First-principles data

[r2SCAN and HSE06] Lu2Cu(SO4)2(TeO3)2 [P-1]: maximum polar LO phonon wavenumber = 1235 cm-1
[r2SCAN and r2SCAN+rVV10] TmAgP2Se6 [P-31c]: maximum polar LO phonon wavenumber = 454 cm-1
[r2SCAN+U and HSE06] BaMn(SO4)2 [R-3, No. 148]: maximum polar LO phonon wavenumber = 1198 cm-1
[DFT-r2SCAN] SrLaAl3O7 [Cmm2, No. 35]: maximum polar LO phonon wavenumber = 960 cm-1